DFT results

AgScPBr in R3m by DFT (PBE) -> unit cell volume (hexagonal axes) 291.5 Å³, number of atoms in the cell 12
MgSnS2 in P4/mmm by MACE-MPA-0 (machine-learned potential) -> conventional cell volume (Z = 1) 87.41 Å³
WVC in P3m1 by TPSS -> cell volume 34.80 Å³, number of formula units Z 1, volume per atom 11.60 Å³
Mn2ScMoO6 in P1 by r2SCAN meta-GGA -> volume of the conventional unit cell (Z = 1) 113.3 Å³
hexagonal LuSi2 by DFT (PBE) -> unit-cell volume (3 atoms) 54.98 Å³, volume per atom 18.33 Å³
Cd3Bi4As2 in P-1 by r2SCAN+rVV10 -> cell volume (18 atoms) 506.2 Å³
Ti2TaAl5 in Pmmm by MS-PBEl -> cell volume V (8 atoms) 128.8 Å³
CuNi2O4 in Fd-3m by r2SCAN meta-GGA -> cell volume 533.7 Å³, number of atoms in the cell 56, volume per atom 9.530 Å³
Ca4Ag4BiSb3 in Pm by DFT (PBEsol) -> volume of the conventional unit cell (Z = 1) 292.2 Å³, volume per atom 24.35 Å³
Ti3Ru in Fm-3m by PET-OMat-S (machine-learned potential) -> volume of the conventional unit cell 250.3 Å³, number of atoms in the cell 16
HgZn3Te4 in Pmm2 by WC -> unit-cell volume 244.1 Å³, number of formula units Z 1, volume per atom 30.51 Å³
B2 IrAl in Pm-3m by r2SCAN meta-GGA -> unit cell volume (Z = 1) 26.80 Å³
KSrCoH6 in F-43m by DFT (PBE) -> unit cell volume (36 atoms) 489.2 Å³
Ti3V3Pt2 in R32 by r2SCAN meta-GGA -> cell volume V (hexagonal axes, Z = 3) 352.3 Å³, volume per atom 14.68 Å³
Ga5P2AsSb2 in I-4m2 by r2SCAN meta-GGA -> cell volume 479.3 Å³, number of atoms in the cell 20
rutile-type ZnF2 by DFT (PBEsol) -> unit cell volume (6 atoms) 69.64 Å³
CsRbBeSiTe4 in C2 by r2SCAN+rVV10 -> volume of the unit cell 583.5 Å³, number of formula units Z 2
BaSrNbZrO6 in Pmmm by DFT (PBEsol) -> unit-cell volume (Z = 1) 138.0 Å³, volume per atom 13.80 Å³
MgS in P42/mnm by DFT-LDA -> unit cell volume (Z = 4) 182.0 Å³
half-Heusler ErNiSb in F-43m by DFT (PBEsol) -> unit cell volume (12 atoms) 245.0 Å³
PbFe12O19 in P63/mmc by r2SCAN meta-GGA -> cell volume 684.2 Å³, number of atoms in the cell 64, volume per atom 10.69 Å³
Fe5Zn3Sb in I4/m by r2SCAN meta-GGA -> cell volume 1040 Å³, number of atoms in the cell 72, volume per atom 14.45 Å³
In4AsPBi2 in I-4 by MS0 -> cell volume 514.0 Å³, number of atoms in the cell 16, volume per atom 32.12 Å³
Nb2WMoS8 in Cm by PBE+D3(BJ) -> volume of the conventional unit cell 425.0 Å³, number of formula units Z 2, volume per atom 17.71 Å³
Bi2S2Te in Immm by DFT (PBEsol) -> volume of the unit cell (10 atoms) 318.4 Å³
Ni2FeSbO6 in R3 by r2SCAN+U -> unit-cell volume (hexagonal axes, Z = 3) 314.4 Å³, volume per atom 10.48 Å³
Ba4FeO5 in Cmcm by r2SCAN+U -> cell volume 788.4 Å³, number of atoms in the cell 40
TaMoIn6 in P4/mmm by DFT (PBE) -> volume of the unit cell 167.9 Å³, number of formula units Z 1
CuZnPb2O6 in R3 by DFT (PBE) -> volume of the conventional unit cell (hexagonal axes) 380.7 Å³, number of formula units Z 3, volume per atom 12.69 Å³
NbO2 in R-3m by rev-vdW-DF2 -> unit-cell volume (hexagonal axes) 107.0 Å³, number of formula units Z 3, volume per atom 11.88 Å³
InVSe2 in P-6m2 by MACE-MPA-0 (machine-learned potential) -> volume of the unit cell (4 atoms) 90.92 Å³, volume per atom 22.73 Å³
PrTiGe in P4/nmm by r2SCAN meta-GGA -> cell volume V (Z = 2) 138.8 Å³